Calculated properties

- NbSe2 (R-3m): DFT-LDA unit cell volume (hexagonal axes) 189.5 Å³, number of formula units Z 3, volume per atom 21.06 Å³